[r²SCAN] Zn4AuPd3 [P4/mmm]: unscreened free-carrier plasma energy ħω_p = 6.95 eV, minimum unscreened plasma energy over polarizations = 6.52 eV, −Re(ε)/Im(ε) at a wavelength of 633 nm = 1.6, percentage of solar radiation absorbed by an opaque slab = 25 %, luminous transmittance of a 10 nm thick film = 46 %, hyperbolic bandwidth = 0.00 eV